DFT results

At the r²SCAN+rVV10 level, C10H8Br2N2Pb (C2/c) shows an elastic constant C44 of 1.5 GPa, an elastic constant C55 of 7.8 GPa, an elastic constant C66 of 1.3 GPa, an elastic constant C15 of 2.6 GPa, an elastic constant C25 of 1.7 GPa and an elastic constant C35 of 5.1 GPa.